SevenNet-l3i5 (machine-learned potential) gives Ta2Nb2Pt in Cm (remark: without LO-TO splitting) a top zone-centre optical mode of 182 cm^-1.

r²SCAN+U predicts that monoclinic CsCoF3 in C2/m has a stiffness matrix element C11 of 75.4 GPa, a stiffness matrix element C12 of 32.0 GPa, a stiffness matrix element C13 of 30.2 GPa, a stiffness matrix element C22 of 75.3 GPa, a stiffness matrix element C23 of 30.4 GPa and a stiffness matrix element C33 of 97.3 GPa.

TM predicts that tetragonal Mg4Sb2N in I4/mmm has a calculated energy band gap of 0.00 eV.

r²SCAN+rVV10 gives Sr3CeTh2As6 in C2/m an energy offset between the first and second valence bands of 0.00 eV.

r²SCAN+rVV10 predicts that trigonal TlCaAsCl6 in P312 has an average Tl Bader charge of 0.79 e, an average Ca Bader charge of 1.59 e, an average As Bader charge of 1.37 e and an average Cl Bader charge of -0.63 e.

HSE06 gives tetragonal K2CuF5 in P4/mmm a calculated direct gap Eg^dir of 3.65 eV.

TASK gives tetragonal NbZrGe2O8 in P-42m a calculated energy band gap of 0.00 eV.

r²SCAN predicts that orthorhombic LaFe3O6 in Iba2 has an energy gain of noncollinear order over the lowest collinear state of 4.6 meV per magnetic atom, an energy lowering due to spin noncollinearity with the structure frozen of 4.6 meV per magnetic atom, a stabilisation energy of non-coplanar magnetic order with respect to the lowest-energy planar or collinear order of 0.4 meV per magnetic atom, a stabilization energy of the most stable spin configuration found, collinear or not, relative to the trial's own configuration of 4.6 meV per magnetic atom, an angle between the nearest non-collinear spins of 165 deg and a resultant moment per magnetic site with spin orientations relaxed of 0.18 Bohr magnetons.

PBEsol predicts that Pt2Ni2GeSi in P4mm has a volume of 13.0 Å³ per atom.

r²SCAN predicts that tetragonal KFe2As2 in I4/mmm has a highest spin moment in any atom-centred sphere of 2.94 Bohr magnetons.

r²SCAN+U predicts that rhombohedral Na2BiPuO6 in R3 has a formation energy relative to the convex hull of 81 meV per atom and a density of 6.92 g cm⁻³.

r²SCAN gives trigonal Hf3Zr3MnInBi in P3 (superlattice with 2/2 periodicity) a near-Fermi-level density of states (DOS, window half-width ≈ 0.4 eV) of 0.937 states/eV per atom.

r²SCAN gives RbC2AsO6 in C2/c a calculated energy band gap of 5.10 eV.

r²SCAN predicts that tetragonal HfNiPtCu in I-4m2 has a per-atom electron population of the occupied Cu(3d) states of 9.7 and an EF-referenced center of mass of the occupied Cu 3d partial DOS of -3.25 eV.

r²SCAN gives cubic V2CrRu in Fm-3m a Fermi-level DOS projected onto V 3d orbitals (per eV per V atom) of 0.68, a Fermi-level DOS projected onto Cr 3d orbitals (per eV per Cr atom) of 0.29 and a Fermi-level DOS projected onto Ru 4d orbitals (per eV per Ru atom) of 0.23.

Boltzmann equation in r²SCAN predicts that ScSbO4 in Cmmm (temperature: 300) has a BTE-calculated mean phonon thermal conductivity κph at 300 K using the r²SCAN functional of 33.52 W/mK, a minimum principal component of κph(300 K) from the BTE at the r²SCAN level of 19.74 W/mK, a ratio of κL in the most conductive direction to that in the least conductive at 300 K (Boltzmann transport, r²SCAN) of 2.59, an average phonon linewidth-to-frequency ratio at 300 K from the Boltzmann transport equation with r2SCAN of 0.94 % and an off-diagonal fraction κOD/κL at 300 K (BTE, r2SCAN) of 0.82 %.